Computed values

FeRuRh2Ir4 [P4/mmm, tetragonal] / r²SCAN / states at the Fermi level 0.99 per eV per atom
La8CoNi2Ru [P2/m, monoclinic] / r²SCAN / states at the Fermi level 0.78 per eV per atom
La8Al [I4/mmm] / r²SCAN / states at the Fermi level 1.27 per eV per atom
W5Mo [C2/m, monoclinic] / r²SCAN / states at the Fermi level 0.39 per eV per atom
La3Al9Ge2 [Immm] / r²SCAN / states at the Fermi level 0.38 per eV per atom
LaAgAu [Immm, orthorhombic] / r²SCAN / states at the Fermi level 0.74 per eV per atom
Pd3AuZn8 [C2/m, monoclinic] / r²SCAN / states at the Fermi level 0.28 per eV per atom
La2Cu4Zn3In [P-4m2] / r²SCAN / states at the Fermi level 0.60 per eV per atom
Sr4YTi5O15 [C2/m, monoclinic] / r2SCAN+U / states at the Fermi level 0.15 per eV per atom
MgCu4Zn8 [I4/mmm, tetragonal] / r²SCAN / states at the Fermi level 0.16 per eV per atom
Ni9PdSb2 [P4/mmm, tetragonal] / r²SCAN / states at the Fermi level 0.79 per eV per atom
La2RhPd3Sn2 [P3m1, trigonal] / r²SCAN / states at the Fermi level 0.62 per eV per atom
Mo3Ru [Pm-3n, cubic] / r²SCAN / states at the Fermi level 1.00 per eV per atom
Sr2MgAu3Al4 [P-4m2, tetragonal] / r²SCAN / states at the Fermi level 0.45 per eV per atom
Ag12TeO7 [R-3, rhombohedral] / r²SCAN / states at the Fermi level 0.22 per eV per atom
Sr2SiN2 [Cmce] / r²SCAN / states at the Fermi level 0.052 per eV per atom
NiPd4Au2 [Cmmm, orthorhombic] / r²SCAN / states at the Fermi level 0.60 per eV per atom
La2CuCdAs2O2 [P-4m2, tetragonal] / r²SCAN / states at the Fermi level 0.22 per eV per atom
Ti3IrTe6 [R-3, rhombohedral] / r²SCAN / states at the Fermi level 0.53 per eV per atom
La3RhGa3 [C2/m, monoclinic] / r²SCAN / states at the Fermi level 0.71 per eV per atom
K8CaTe6 [I-42m, tetragonal] / r2SCAN+rVV10 / states at the Fermi level 0.28 per eV per atom
Ba2NiCoN2 [Pmmm, orthorhombic] / r²SCAN / states at the Fermi level 0.27 per eV per atom
Sc4Ni2ZnGa [R-3m, rhombohedral] / r²SCAN / states at the Fermi level 0.63 per eV per atom
Sr4CrNb3O12 [Im-3m, cubic] / r2SCAN+U / states at the Fermi level 0.19 per eV per atom